ordered Sr0.5Ca0.5Mg [Fm-3m] | DFT-r2SCAN | bulk modulus 23 GPa